Task: estimate the r2SCAN+SOC result for Pb₄Au₃Ba₂As [P4̄m2, #115].
Answer: volume of the conventional unit cell 287.6 Å³ and number of atoms in the cell 10

Task: estimate the r2SCAN+U result for RbNp2F11 [Ibam].
Answer: volume of the conventional unit cell (56 atoms) 1179 Å³ and volume per atom 21.06 Å³

Q: What does r2SCAN meta-GGA give for Al₂NbZr₃C₂ [P3m1, #156]?
A: The volume of the conventional unit cell is 132.6 Å³ and the number of atoms in the cell is 8.

Q: What does BEEF-vdW give for Co₃Rh₃Ir₃V₂Ta [P1̄, #2]?
A: The volume of the conventional unit cell (12 atoms) is 161.5 Å³.

Q: What does MS-B86bl give for Co2NiGa [P4/mmm]?
A: The volume of the conventional unit cell is 45.59 Å³ and the number of formula units Z is 1.

Task: estimate the HSE06 hybrid DFT result for Ga₂MgS₃Se [P1, #1].
Answer: volume of the conventional unit cell (Z = 1) 162.9 Å³ and volume per atom 23.27 Å³

Task: estimate the BLYP result for Pt₂Ce [Fd3̄m, #227].
Answer: volume of the conventional unit cell (24 atoms) 502.1 Å³

Q: What does GGA-PBEsol give for LiYGe [P-62m]?
A: The volume of the conventional unit cell (Z = 3) is 178.0 Å³.